Simulation summary

Formula  Space group  Case  measured  Functional  Remark  Result
Sn2PaLi3S6  C2/m  -  -  r²SCAN  -  electron effective mass along [010] 25 m0; effective mass m_n* for electrons 11° away from [10−1] 26 m0
ZrCaSb  P4/nmm  (001) slab  -  r²SCAN  -  work function φ 2.3 eV
PbTiS2  R-3m  -  -  HSE  -  largest magnitude of the magnetisation integrated over one Ti-centred atomic sphere 0.47 Bohr magnetons
lead titanate/strontium stannate heterojunction on SrSnO3(001)  -  -  -  a dielectric-dependent hybrid+SOC  this method failed a lab check: barrier for electrons  ΔE_c (second layer relative to the first layer) 0.177 eV
Ge6SiC  P3m1  -  -  LDA+SOC  -  N(E) within ~0.2 eV of E_F 0.087 states/eV per atom
In5Sr  F-43m  In-site Cd (Cd_In) (6-fold site), sublattice concentration 1/20  -  r²SCAN+D3(BJ)-ATM  doubtful  energy of substitution 0.0 eV
Hf4Pt3Co  Pm  -  -  r²SCAN  -  Debye temperature Θ_D from the average sound velocity 228.3 K
PtKO6I  P312  -  -  DFT-LDA  -  formation energy per atom -1.1 eV atom⁻¹
BeAg2SiS4  I-4  Si antisite on the S site (Si_S)  -  r²SCAN with HSE06 band edges  further charges may be stable  number of unpaired electrons (q = +4) 0.00; number of unpaired electrons (q = +1) 1; number of unpaired electrons (q = -1) 1; number of unpaired electrons (q = -2) 0.00
MgHg3Te4  P-43m  interstitial H  -  a hydrogen-like model (on r²SCAN+rVV10's band mass)  a hydrogen-like estimate  energy separation between the deepest defect level and the nearest band edge 0.00 eV; donor ionization energy 0.00 eV
Ga2InAgBa  Imm2  -  -  r²SCAN  -  elastic constant C44 32.4 GPa; elastic constant C55 35.1 GPa; elastic constant C66 25.4 GPa
LaCr4Al8  I4/mmm  -  -  r²SCAN  -  dω_max/dP 5.9 cm-1/GPa; Gruneisen parameter of the highest phonon mode 1.48; lowest mode gamma of vibrations at 50 cm-1 or higher 1.11; bulk modulus 92 GPa
Pt3MoW  C2/m  -  -  r²SCAN  -  atomic volume 15 Å^3/atom
MgMoO3  P-1  -  -  r²SCAN+U  the magnetic order is undecided  net spin moment 0.0 μB/atom
phosphorus occupying the arsenic site at the boundary between the Al0.25Ga0.75As layer and the underlying GaAs(001)  -  areal density 1.56 × 10¹⁴ cm⁻²  -  HSE  -  relative energy (As site in bulk-like GaAs vs. main interface site) 0.03 eV; energy difference ΔE (As site in the 2nd GaAs atomic plane minus main interfacial site) 0.03 eV; ΔE vs. main interface site (As site, Al0.25Ga0.75As atomic layer 1) 0.00 eV; relative energy (As site in bulk-like Al0.25Ga0.75As vs. main interface site) 0.00 eV
W2FeLiO8  C2/c  -  -  r²SCAN+U  -  formation energy per atom -2.2 eV atom⁻¹
VRu3Ba12O28  P1  -  -  r²SCAN  -  bulk modulus B 71 GPa
CsCl-type barium sulfide  -  (211) slab, top layer half a layer of BaS, then BaS, from the bulk band edges  BaS (cubic, Fm-3m): surface ionisation energy 4.9 eV (298 K, photoelectric threshold)  r²SCAN+rVV10  -  surface ionization potential (IP) 4.2 eV
sodium thioarsenate  P-421c  -  -  r²SCAN+rVV10  -  ρ_calc 2.63 g/cc; energy of cohesion 3.28 eV atom⁻¹
a-Al0.7Mg0.3O1.35 deposited on 4H-SiC  -  -  -  dielectric-dependent PBE0  a learned potential made the glass  calculated dielectric film band gap (E_g) 6.956 eV
Ti3TaN4  Pm-3m  (210) surface, ending in TiTaN2 over Ti2N2  -  r²SCAN  -  work function φ 3.0 eV
CaHPO4·2H2O  Cc  -  -  HSE  -  calculated energy band gap of an isolated layer 6.42 eV
double perovskite HfMgLa2O6  -  n-type carriers  -  r²SCAN+SOC  -  peak τ-scaled power factor σS²/τ at 300 K 10 ×10¹⁰ W/(m K² s); peak τ-scaled power factor σS²/τ at 600 K 11 ×10¹⁰ W/(m K² s); peak τ-scaled power factor σS²/τ at 900 K 9.6 ×10¹⁰ W/(m K² s)
In2B2AsP3  Pm  -  -  r²SCAN+SOC  -  formation energy per atom 0.0 eV atom⁻¹